RbF(100) (Fm-3m) deposited on CuInS2(101) (I-42d); r2SCAN+rVV10 with HSE06 band edges; valence offset (film less substrate): -3.36 eV; conduction offset (film less substrate): 3.19 eV
In7P3AsSb3 (space group Cm), P_In× center (site 6 of 7), supercell of 42 atoms; PBEsol+D3(BJ); theoretical gap between filled and empty levels: 0.000 eV
CrTi2Ge2 (space group P4/mbm); r2SCAN; states at the Fermi level per eV per atom of its element (Ti 3d): 0.98; states at the Fermi level per eV per atom of its element (Cr 3d): 0.87; states at the Fermi level per eV per atom of its element (Ge 4s): 0.030; states at the Fermi level per eV per atom of its element (Ge 4p): 0.13
Y3CeTl4Se8 (space group R-3m); r2SCAN+rVV10; site moments (Ce): 1.01 μB